Simulation summary

With r2SCAN+rVV10, we obtain for monoclinic Ca₂ScZrBi₄ (space group P2/m, monoclinic) a partial DOS of Ca 3d states at EF per eV and Ca atom of 0.13, a partial DOS of Sc 3d states at EF per eV and Sc atom of 0.19, a partial DOS of Zr 4d states at EF per eV and Zr atom of 0.26, a partial DOS of Bi 6s states at EF per eV and Bi atom of 0.003 and a partial DOS of Bi 6p states at EF per eV and Bi atom of 0.33.
Calculations on cubic Hf₃SiO₈ (space group P4̄3m, cubic) with r²SCAN yield a frequency of the strongest Raman-active phonon of 580 cm⁻¹, a percentage of the total Raman spectral area in the strongest line of 37, a scattering efficiency of the strongest Raman line of 100 ×10⁻⁹ per cm per sr, a total Raman efficiency S_tot of 280 ×10⁻⁹ per cm per sr and an average high-frequency dielectric constant ε∞ of 4.41.
With PET-OMat-S (machine-learned potential), we obtain for tetragonal Cr₄IrRhSi₂ (space group P4̄m2, tetragonal) (remark: without LO-TO splitting) a highest phonon wavenumber at q = 0 (without LO–TO splitting) of 345 cm⁻¹.
Calculations on the H interstitial (Hᵢ) in monoclinic SiS₂ (silicon(IV) sulfide) (space group P2₁/c, monoclinic) with r2SCAN+rVV10 with HSE06 band edges yield a (+/-) CTL above the VBM of 2.38 eV and a (+/-) CTL below the CBM of 1.71 eV.
With r2SCAN+rVV10, we obtain for monolayer WSe2 on Ag(100) an unrelaxed W_sep of 0.707 J/m2, an equilibrium interlayer distance deq of 2.767 Å and a contact work function of 4.354 eV.
Calculations on triclinic TlMnBr₄ (space group P1̄, triclinic) with r2SCAN+U+rVV10 yield a Mn-projected spin moment magnitude from a calculation with spin-orbit coupling of 4.01 μ_B.
Calculations on cubic RuRh₇ (space group Fm3̄m, cubic) with PET-OMAD-S (machine-learned potential) yield a GH of 182.5 GPa, a Young's modulus (Voigt–Reuss–Hill average) of 450.3 GPa, a C11 of 484.2 GPa, a C12 of 180.2 GPa, a C44 of 206.3 GPa and a Poisson's ratio (Hill) of 0.233.
With r2SCAN+rVV10 with HSE06 band edges, we obtain for a film of Pm3̄m CsPbBr₃(100) on P4mm BaTiO₃(100) a valence band discontinuity ΔEv (positive if higher in the film) of 3.02 eV and a conduction band discontinuity ΔEc (positive if higher in the film) of 0.761 eV.
Calculations on trigonal SrHfTeO₆ (space group P3̄1c, trigonal) with r²SCAN yield an average electron effective mass of 0.68 m₀.
With r2SCAN+rVV10, we obtain for monoclinic Sr₂PH (space group P2₁/c, monoclinic) a mass density of 3.51 g cm⁻³, a formation energy ΔEcp relative to the most competing phases of 7 meV atom⁻¹ and a cohesive energy of 3.52 eV/atom.
Calculations on Pm3̄m CsCl(100)/Fd3̄m Si(100) with r2SCAN+rVV10 yield a work of interfacial separation of 0.553 J/m2, a smallest cross-interface atomic separation of 2.21 Å and a dipole potential step across the interface of -0.641 eV.
Calculations on Pa2TeO8 (space group C2/m) with r2SCAN shifted to the HSE06 gap yield a b-axis refractive index at 589 nm of 2.16, a n(589 nm) nearly ⊥ ab of 2.16 and a real part of the refractive index at 589 nm with the electric field 4° off the a axis of 2.33.
Calculations on rhombohedral NiGa₂O₄ (nickel gallium oxide) (space group R3m, rhombohedral) with r2SCAN+U yield an average Bader volume per Ni atom of 9.6 Å3, an average Bader volume per Ga atom of 7.4 Å3 and an average Bader volume per O atom of 11.8 Å3.
With r2SCAN+U, we obtain for triclinic MnInCr₂O₆ (space group P1, triclinic) a Curie–Weiss temperature of 21 K.
Calculations on orthorhombic Hf₅Ru₆In (space group Immm, orthorhombic) with r²SCAN yield a Fermi-level density of states of 0.22 per eV per atom.
With r²SCAN, we obtain for monoclinic BaPd₂In₂ (space group C2/m, monoclinic) a barium 5p occupation number per atom of 6.0, a band center ε_5p − EF of occupied Ba states of -13.74 eV, a palladium 4d occupation number per atom of 9.4, a band center ε_4d − EF of occupied Pd states of -2.87 eV, an indium 5s occupation number per atom of 1.3 and a band center ε_5s − EF of occupied In states of -5.63 eV.
Calculations on monoclinic RhAu₂Ga₈ (space group C2/m, monoclinic) with r²SCAN yield an average Bader volume per Rh atom of 19.5 Å3, an average Bader volume per Au atom of 23.1 Å3 and an average Bader volume per Ga atom of 15.9 Å3.
With HSE, we obtain for the C interstitial (Cᵢ) in a-O₆₃.₆₄La₁₈.₁₈Si₁₈.₁₈ (averaged over sites) (remark: this method failed its lab check; a learned potential made the glass) a defect U_eff, charge state +3 of -2.13 eV, a defect U_eff, charge state +2 of 2.33 eV, a defect U_eff, charge state +1 of -0.20 eV, a defect U_eff, charge state 0 of 0.06 eV, a defect U_eff, charge state -1 of 0.34 eV and a defect U_eff, charge state -2 of 0.41 eV.
With r²SCAN, we obtain for Ba4Ag (space group I4/m) a plasma energy of 1.73 eV, a Fermi-surface rms average of vF of 2.65 ×10⁵ m/s, a resistivity–mean free path product (ρλ) of 46.2 ×10⁻¹⁶ Ω m², a minimum plasma frequency of 1.28 eV, a largest principal plasma frequency of 2.40 eV and a resistivity–mean free path product along the best axis of 25.4 ×10⁻¹⁶ Ω m².
With r²SCAN, we obtain for hexagonal Nb₄AuZnC₂ (space group P6̄m2, hexagonal) an average interband ε₂ between 800 and 2500 nm of 37.
With r²SCAN, we obtain for hexagonal Mg₃Rh₃CuGa₂ (space group P6̄2m, hexagonal) an abs(CQ) for Ga of 20.4 MHz and a highest nuclear quadrupole resonance frequency of gallium of 10.2 MHz.
Calculations on a H-on-O substitution (H_O) in a-O₆₆.₆₇Hf₃₃.₃₃ (averaged over sites) with HSE (remark: this method missed its lab check; a learned potential made the glass; only 1 of 6 sites gave a value) yield a vertical transition level (+1 → 0) relative to the valence band maximum of 5.57 eV and a vertical transition level (+1 → 0), depth below the conduction band minimum of 0.07 eV.
With r²SCAN, we obtain for monoclinic Ni₈SbAs₂ (space group C2/m, monoclinic) a resistivity × MFP, worst axis of 21.8 ×10⁻¹⁶ Ω m².
With HSE, we obtain for Mg3Sc(AsO4)(SO4)3 (space group P-4m2) a theoretical Eg of 6.54 eV.